Simulation summary

r2SCAN gives the 99Ru Mössbauer spectrum of La3Ru2Ga7 intermetallic in Cmmm an isomer shift against Ru metal (Ru) of -0.31 mm/s, a quadrupole coupling (Ru) of 0.07 mm/s, a field gradient Vzz (Ru) of 0.85 ×10²¹ V/m² and a field gradient's asymmetry (Ru) of 0.15. r2SCAN predicts that the 99Ru Mössbauer spectrum of Zr5RuCu4 intermetallic in P4/mmm has an isomer shift against Ru metal (Ru) of 0.01 mm/s, a quadrupole coupling (Ru) of -0.13 mm/s, a field gradient Vzz (Ru) of -1.68 ×10²¹ V/m² and a field gradient's asymmetry (Ru) of 0.00. r2SCAN predicts that the 99Ru Mössbauer spectrum of ScRu2RhC (scandium ruthenium rhodium carbide) in P4/mmm has an isomer shift against Ru metal (Ru) of -0.32 mm/s, a quadrupole coupling (Ru) of 0.46 mm/s, a field gradient Vzz (Ru) of 5.95 ×10²¹ V/m² and a field gradient's asymmetry (Ru) of 0.46. r2SCAN+rVV10 gives the 99Ru Mössbauer spectrum of RuO4 (ruthenium oxide) in C2/c an isomer shift against Ru metal (Ru) of 1.07 mm/s, a quadrupole coupling (Ru) of -0.02 mm/s, a field gradient Vzz (Ru) of -0.25 ×10²¹ V/m² and a field gradient's asymmetry (Ru) of 0.67. r2SCAN gives the 99Ru Mössbauer spectrum of Ti2V3Ru intermetallic in R-3m an isomer shift against Ru metal (Ru) of 0.42 mm/s, a quadrupole coupling (Ru) of 0.69 mm/s, a field gradient Vzz (Ru) of 8.90 ×10²¹ V/m² and a field gradient's asymmetry (Ru) of 0.00. r2SCAN gives the 99Ru Mössbauer spectrum of MgRuSbO6 in P42nm an isomer shift against Ru metal (Ru) of 0.05 mm/s, a quadrupole coupling (Ru) of 0.16 mm/s, a field gradient Vzz (Ru) of 2.10 ×10²¹ V/m² and a field gradient's asymmetry (Ru) of 0.28. r2SCAN predicts that the 99Ru Mössbauer spectrum of VRuRhGe (vanadium ruthenium rhodium germanide) in I-4m2 has an isomer shift against Ru metal (Ru) of -0.36 mm/s, a quadrupole coupling (Ru) of 0.23 mm/s, a field gradient Vzz (Ru) of 3.03 ×10²¹ V/m² and a field gradient's asymmetry (Ru) of 0.98. r2SCAN predicts that the 99Ru Mössbauer spectrum of La2Mg2Ru intermetallic in I4/mmm has an isomer shift against Ru metal (Ru) of 0.03 mm/s, a quadrupole coupling (Ru) of 0.30 mm/s, a field gradient Vzz (Ru) of 3.91 ×10²¹ V/m² and a field gradient's asymmetry (Ru) of 0.00.